DFT results

Task: estimate the DFT (PBEsol) result for Sc5Sb4O (space group Immm) (remark: doubtful: it relaxed to a cell whose proportions differ from the given one's by over 8%).
Answer: volume of the conventional unit cell 429.7 Å³ and number of atoms in the cell 20

Task: estimate the DFT (PBEsol) result for PbBi (space group P4/mmm).
Answer: unit cell volume (Z = 1) 60.86 Å³

Q: What does r2SCAN+rVV10 give for Sr2BN2Br (space group R-3m)?
A: The unit-cell volume (hexagonal axes, Z = 3) is 385.2 Å³.

Task: estimate the r2SCAN meta-GGA result for RbZn4As3 (space group R-3m).
Answer: volume of the conventional unit cell (hexagonal axes) 541.0 Å³ and number of formula units Z 3